## Sr3Cu2Sn2 (Immm)
PET-MAD-S 1.6 (machine-learned potential) results
volume of the conventional unit cell (14 atoms): 414.4 Å³

## Zr2Nb2Si3 (C2/m)
PET-OMat-S (machine-learned potential) results
volume of the conventional unit cell (14 atoms): 254.3 Å³

## Mn3Co4Ge (P4/mmm)
r2SCAN results
volume of the conventional unit cell: 91.92 Å³
number of atoms in the cell: 8

## RbIn2CoF10 (Pmma)
PBE+U results
volume of the conventional unit cell (Z = 2): 417.8 Å³

## SiGeO4 (Cmmm)
LDA results
volume of the conventional unit cell: 101.3 Å³
number of formula units Z: 2

## MgZnAl (F-43m)
PBEsol results
volume of the conventional unit cell: 228.5 Å³
number of atoms in the cell: 12

## Ca4Pd3Ga (Pmm2)
r2SCAN results
volume of the conventional unit cell: 194.1 Å³
number of formula units Z: 1

## HfZr2Ga3Al6 (Fmmm)
MS-PBEl results
remark: doubtful: the cell isn't fully relaxed
volume of the conventional unit cell: 838.6 Å³
number of atoms in the cell: 48
volume per atom: 17.47 Å³